Calculated properties

Au1 Cu1 O2 [P21/c, no. 14]
functional: r²SCAN
unit cell volume (Z = 2): 97.28 Å³

Mo1 Se6 Ti3 [R-3, no. 148]
functional: GGA-PBEsol
unit cell volume (hexagonal axes): 573.4 Å³
number of formula units Z: 3

In2 N1 Ti2 [R-3m, no. 166]
functional: r²SCAN
unit cell volume (hexagonal axes, 15 atoms): 247.2 Å³
volume per atom: 16.48 Å³

orthorhombic yttrium(III) fluoride
functional: PET-OMat (a learned potential that was trained on PBE), at its own relaxed structure and not DFT's
unit cell volume (Z = 4): 206.2 Å³

Al1 Ba1 P3 Th1 [Cmcm, no. 63]
functional: r²SCAN+rVV10
unit cell volume (Z = 4): 642.0 Å³
volume per atom: 26.75 Å³

ScFeCo [Imma]
functional: r²SCAN
unit cell volume (12 atoms): 171.2 Å³

monoclinic GeP [C2/m]
functional: SCAN
unit cell volume (Z = 12): 539.8 Å³
volume per atom: 22.49 Å³

Fe1 I1 Mn1 Se2 [I41/amd, no. 141]
functional: r²SCAN+rVV10
unit cell volume (80 atoms): 1886 Å³

Sc2GaAlO6 [Cm]
functional: GGA-PBEsol
unit cell volume: 219.2 Å³
number of formula units Z: 2

Ni4 Pt4 Ru4 Ta3 Ti1 [Immm, no. 71]
functional: r²SCAN
unit cell volume (32 atoms): 446.6 Å³

Ir1 Ru1 [P-6m2, no. 187]
functional: r²SCAN
unit cell volume (8 atoms): 110.9 Å³

B8 Cr3 W3 [P-1, no. 2]
functional: MACE-MPA-0 (machine-learned potential)
unit cell volume (14 atoms): 124.9 Å³